Sc2ZnGa5 (space group Pbam, orthorhombic)
functional: DFT (r2SCAN)
Sc 3d partial density of states at the Fermi level per eV per Sc atom: 0.55
Zn 3d partial density of states at the Fermi level per eV per Zn atom: 0.011
Ga 4s partial density of states at the Fermi level per eV per Ga atom: 0.047
Ga 4p partial density of states at the Fermi level per eV per Ga atom: 0.19

Hf2CoPd (space group C2/m)
functional: DFT (r2SCAN)
Hf 5d partial density of states at the Fermi level per eV per Hf atom: 0.52
Co 3d partial density of states at the Fermi level per eV per Co atom: 0.24
Pd 4d partial density of states at the Fermi level per eV per Pd atom: 0.086

BaIn4 (space group C2/m)
functional: DFT (r2SCAN)
Ba 5d partial density of states at the Fermi level per eV per Ba atom: 0.24
In 5s partial density of states at the Fermi level per eV per In atom: 0.048
In 5p partial density of states at the Fermi level per eV per In atom: 0.24

Y8As3TeSe4 (space group R-3m, rhombohedral)
functional: r2SCAN+rVV10
Y 4d partial density of states at the Fermi level per eV per Y atom: 0.50
As 4s partial density of states at the Fermi level per eV per As atom: 0.003
As 4p partial density of states at the Fermi level per eV per As atom: 0.054
Te 5s partial density of states at the Fermi level per eV per Te atom: 0.001
Te 5p partial density of states at the Fermi level per eV per Te atom: 0.075
Se 4p partial density of states at the Fermi level per eV per Se atom: 0.056

CaLaB12 (space group Fm-3m, cubic)
functional: DFT (r2SCAN)
Ca 3d partial density of states at the Fermi level per eV per Ca atom: 0.093
La 5d partial density of states at the Fermi level per eV per La atom: 0.30
La 4f partial density of states at the Fermi level per eV per La atom: 0.096
B 2p partial density of states at the Fermi level per eV per B atom: 0.042

BaNi2 (space group P21/m, monoclinic)
functional: r2SCAN+rVV10
Ba 5d partial density of states at the Fermi level per eV per Ba atom: 0.52
Ni 3d partial density of states at the Fermi level per eV per Ni atom: 0.86

Co2Rh5Pt5 (space group C2/m, monoclinic)
functional: DFT (r2SCAN)
Co 3d partial density of states at the Fermi level per eV per Co atom: 0.98
Rh 4d partial density of states at the Fermi level per eV per Rh atom: 1.32
Pt 5d partial density of states at the Fermi level per eV per Pt atom: 0.74

HfZr2Ir2PdAl3 (space group Amm2)
functional: DFT (r2SCAN)
Hf 5d partial density of states at the Fermi level per eV per Hf atom: 0.43
Zr 4d partial density of states at the Fermi level per eV per Zr atom: 0.51
Ir 5d partial density of states at the Fermi level per eV per Ir atom: 0.41
Pd 4d partial density of states at the Fermi level per eV per Pd atom: 0.12
Al 3p partial density of states at the Fermi level per eV per Al atom: 0.31

Hf3Pd12Cu (space group P4/mmm, tetragonal)
functional: DFT (r2SCAN)
Hf 5d partial density of states at the Fermi level per eV per Hf atom: 0.22
Pd 4d partial density of states at the Fermi level per eV per Pd atom: 0.35
Cu 3d partial density of states at the Fermi level per eV per Cu atom: 0.27

Cr3Pd12Cu (space group P4/mmm, tetragonal)
functional: DFT (r2SCAN)
Cr 3d partial density of states at the Fermi level per eV per Cr atom: 1.73
Pd 4d partial density of states at the Fermi level per eV per Pd atom: 1.21
Cu 3d partial density of states at the Fermi level per eV per Cu atom: 0.31

Sr2MgZn (space group P4/mmm)
functional: DFT (r2SCAN)
Sr 4d partial density of states at the Fermi level per eV per Sr atom: 0.91
Zn 3d partial density of states at the Fermi level per eV per Zn atom: 0.006

BaCo2Si2 (space group I4/mmm, tetragonal)
functional: DFT (r2SCAN)
Ba 5d partial density of states at the Fermi level per eV per Ba atom: 0.23
Co 3d partial density of states at the Fermi level per eV per Co atom: 0.34
Si 3p partial density of states at the Fermi level per eV per Si atom: 0.20

CrFe3Pt12 (space group P4/mmm)
functional: DFT (r2SCAN)
Cr 3d partial density of states at the Fermi level per eV per Cr atom: 1.10
Fe 3d partial density of states at the Fermi level per eV per Fe atom: 0.50
Pt 5d partial density of states at the Fermi level per eV per Pt atom: 0.85

Sc5Ru4Cd (space group P4/mmm, tetragonal)
functional: DFT (r2SCAN)
Sc 3d partial density of states at the Fermi level per eV per Sc atom: 0.48
Ru 4d partial density of states at the Fermi level per eV per Ru atom: 0.38
Cd 4d partial density of states at the Fermi level per eV per Cd atom: 0.012

CaAg4Al4 (space group I4/m, tetragonal)
functional: DFT (r2SCAN)
Ca 3d partial density of states at the Fermi level per eV per Ca atom: 0.28
Ag 4d partial density of states at the Fermi level per eV per Ag atom: 0.024
Al 3p partial density of states at the Fermi level per eV per Al atom: 0.19

TaNi2Zn (space group P4/mmm, tetragonal)
functional: DFT (r2SCAN)
Ta 5d partial density of states at the Fermi level per eV per Ta atom: 0.76
Ni 3d partial density of states at the Fermi level per eV per Ni atom: 0.54
Zn 3d partial density of states at the Fermi level per eV per Zn atom: 0.009